According to r2SCAN meta-GGA, Ba2MgAl3Ge4 (P-4m2) has a formation energy of -0.44 eV/atom.
According to r2SCAN meta-GGA, MnCo4In (F-43m) has a states at the Fermi level of 0.88 per eV per atom.